| Formula | Symmetry | Functional | Remark | Result |
|---|---|---|---|---|
| Pd12 Pt3 Ru1 | P4/mmm, #123 | DFT (r2SCAN) | - | volume of the conventional unit cell (Z = 1) 240.0 Å³; volume per atom 15.00 Å³ |
| Ge1 Pd3 Pt3 Si2 | P$\bar{6}$, #174 | BEEF-vdW | - | cell volume 136.8 Å³; number of atoms in the cell 9 |
| Nb2 O8 Ti1 V1 | Cm, #8 | MACE-MPA-0 (machine-learned potential) | - | conventional cell volume (24 atoms) 323.3 Å³; volume per atom 13.47 Å³ |
| Cd3 Hg2 S1 Se5 Zn1 | P3m1, #156 | RPBE | - | cell volume V 359.6 Å³; number of atoms in the cell 12 |
| ScFe2In | Fm-3m | DFT (r2SCAN) | doubtful | unit-cell volume 262.9 Å³; number of atoms in the cell 16 |
| Al1 Ga1 O3 | R3c, #161 | rev-vdW-DF2 | - | unit cell volume (hexagonal axes, Z = 6) 280.0 Å³; volume per atom 9.335 Å³ |
| Fr2GeF6 | P-3m1 | DFT (r2SCAN) | - | cell volume (Z = 1) 173.4 Å³ |
| TlSO3F | Pnma | hybrid DFT (HSE06) | - | volume of the unit cell 421.9 Å³; number of atoms in the cell 24 |